First-principles data

Si4TaW (space group #181) by DFT-r2SCAN → formation energy from the elements -0.34 eV atom⁻¹
AlAs3GaIn (space group #44) by rSCAN (remark: doubtful: it includes the strain energy of another functional's geometry) → formation energy from the elements -0.48 eV atom⁻¹
AlB2O6V (space group #148) by r2SCAN+U → formation energy from the elements -2.84 eV atom⁻¹
Cu3PS3Se (space group #4) by r2SCAN+rVV10 → formation energy from the elements -0.33 eV atom⁻¹
CuLa2Te4Tl (space group #63) by r2SCAN+rVV10 → formation energy from the elements -1.24 eV atom⁻¹
Bi3MnOSr5 (space group #129) by DFT-r2SCAN → formation energy from the elements -1.32 eV atom⁻¹
fcc vanadium dihydride by DFT-PBEsol → formation energy from the elements -0.31 eV atom⁻¹
C2NbTi (space group #166) by PET-OMat-S (machine-learned potential) → formation energy from the elements -0.73 eV atom⁻¹
Li2Mg6N7Sr4 (space group #156) by r2SCAN+rVV10 → formation energy from the elements -0.81 eV atom⁻¹
Br2InOSc (space group #59) by r2SCAN+rVV10 → formation energy from the elements -2.08 eV atom⁻¹
Ge2RuW (space group #225) by PET-MAD-S 1.6 (machine-learned potential) → formation energy from the elements 0.20 eV atom⁻¹
CdSn5Te6 (space group #156) by r2SCAN+rVV10 → formation energy from the elements -0.29 eV atom⁻¹
indium(III) telluride (In2Te3) (space group #59) by r2SCAN+rVV10 → formation energy from the elements -0.39 eV atom⁻¹; vs experimental value: In2Te3 (F-43m): formation enthalpy = -0.3972 eV/atom (298.15 K)
cadmium arsenate (Cd3(AsO4)2) (space group #166) by DFT-r2SCAN → formation energy from the elements -1.38 eV atom⁻¹; vs experimental value: Cd3(AsO4)2 (phase not stated): formation enthalpy = -1934.3 kJ/mol (298.15 K)
GeLiZn (space group #186) by DFT-r2SCAN → formation energy from the elements -0.20 eV atom⁻¹
Sc4Si4Sr (space group #59) by DFT-r2SCAN → formation energy from the elements -0.72 eV atom⁻¹